First-principles data

| crystal | space group | method | ωp [eV] | √⟨v_F²⟩ [×10⁵ m/s] | ρ0 × λ [×10⁻¹⁶ Ω m²] | minimum plasma frequency [eV] | largest intraband plasma frequency [eV] | resistivity × MFP along the best axis [×10⁻¹⁶ Ω m²] |
|---|---|---|---|---|---|---|---|---|
| Mg3PdAu2Ga3 | P-62m | r2SCAN | 5.70 | 7.93 | 13.5 | 5.53 | 5.78 | 13.0 |
| HfAu6Zn | #12 | r2SCAN | 4.33 | 6.46 | 18.2 | 3.38 | 5.04 | 13.6 |